{"compound": "Zn3Mg4Ca2", "space_group": "C2/m", "method": "DFT-r2SCAN", "volume [Å^3/atom]": 23}
{"compound": "Ba3MgSb2O9", "space_group": "P63/mmc", "system": "W on Sb's site", "method": "r2SCAN with HSE06 band edges", "E_ZPL (hole capture, initial charge 0) [eV]": 3.95, "Franck-Condon shift dFC for capture of a hole by a center of charge 0 [eV]": 1.15, "mean phonon energy ħω for hole capture at q = 0 [meV]": 73, "lower bound on the HR factor for hole capture at charge 0": 15.8, "peak emission energy Eem for hole capture at charge 0 (if radiative) [eV]": 2.80}
{"compound": "Rh(001) on BaO-ended BaSnO3(001) (cubic perovskite structure)", "method": "r2SCAN+rVV10", "remark": "this method failed a lab check: a work of adhesion's change between two substrates", "interfacial work of separation [J/m²]": 1.09, "work of adhesion (limited to the metal's work of cohesion) [J/m²]": 1.09, "equilibrium contact angle [°]": 130}
{"compound": "V4GeC2Sb", "space_group": "P-6m2", "method": "DFT-r2SCAN", "real part of the dielectric constant at a wavelength of 633 nm": -2.0, "dielectric loss factor ε″ at 633 nm wavelength": 18}
{"compound": "C24H16Cl4I2N4O4Ru2", "space_group": "P-1", "method": "r2SCAN+rVV10", "average Bader volume of N [Å3]": 11.7, "average Bader volume of H [Å3]": 6.3, "average Bader volume of Ru [Å3]": 12.9, "average Bader volume of C [Å3]": 10.3, "average Bader volume of O [Å3]": 20.9, "average Bader volume of I [Å3]": 46.5}
{"compound": "Mn3GeBr8", "space_group": "R-3m", "method": "DFT-HSE06", "calculated minimum direct band gap [eV]": 3.92}
{"compound": "AcCdPO", "space_group": "P4/nmm", "method": "DFT-r2SCAN", "shear elastic modulus [GPa]": 38, "Young's modulus of elasticity [GPa]": 96}
{"compound": "CrTh2N4", "space_group": "I4/mmm", "method": "DFT-r2SCAN", "shear elastic modulus [GPa]": 129, "Young's modulus of elasticity [GPa]": 325}